Simulation summary

crystal, symmetry, case, theory, remark, result
(101)-oriented BaAgSeF surface, "P4/nmm, #129", terminated by Se over AgF, r2SCAN, -, outward displacement of the outermost Se atoms relative to the slab centre -0.08 angstrom
NbPd/a-SiO2 stack, -, -, r2SCAN, a learned potential made the glass, EWF 4.338 eV; workfunction of the detached gate metal 4.317 eV; W_sep (unrelaxed) 0.759 J/m^2
ZrSnPt3Se10, "P3m1, #156", at 1.5 GPa, HISS, -, "near-Fermi-level density of states (DOS, window half-width ≈ 0.4 eV) 0.066 states/eV per atom"
Cd3ZnS3Te, "Pm, #6", -, HSE06, -, heat of formation -0.75 eV per atom
K3NiF6, "I4/m, #87", -, r2SCAN+U, -, distance to the convex hull 3 meV per atom; crystal density 3.08 g/cc
K3Nd2SmSe6, "C2/m, #12", -, HSE06, 4f levels left out, theoretical band-gap energy 2.63 eV
Li2CdZrF8, I-4, -, HSE06, -, theoretical band-gap energy 8.27 eV
SrCaIrAl, R3m, -, r2SCAN+rVV10, -, relaxation strain of the exfoliated layer 1.3 %; interlayer distance in the bulk crystal 7.82 angstrom; shortest interlayer contact 4.44 angstrom
Zr3In, Pm-3m, -, "Meep, on r2SCAN+rVV10", -, WGP extinction ratio at λ = 193 nm 26.1 dB; wire grid polariser transmission at 193 nm 28 %
MgAuF5, "P-1, #2", -, r2SCAN shifted to the HSE06 gap, -, refractive index in the long-wavelength limit 1.60; clamped-ion dielectric permittivity ε(∞) 2.56; n at 589 nm 1.62; birefringence in the long-wavelength limit 0.236; optical anisotropy Δn (589 nm) 0.259; Abbe number Vd 36
TiNb3(PO4)6, P1, -, r2SCAN+U, -, n-type DOS effective mass 6.8 m_e; NC (300 K) 4.5e+20 cm⁻³; splitting between the lowest CB and the next like-spin CB 0.01 eV; energy separation to the opposite-spin conduction band minimum 0.03 eV; density of states effective mass of holes 14 m_e; 300 K effective density of valence-band states NV 1.3e+21 cm⁻³
A-type La2O3, -, strontium-nitrogen pair (SrLa–NO), HSE06, the host may rearrange around N_O–Sr_La(+4); N_O–Sr_La(+4) may not be converged, metastable ε(5+/4+) − Ev 0.29 eV; metastable Ec − ε(5+/4+) 5.02 eV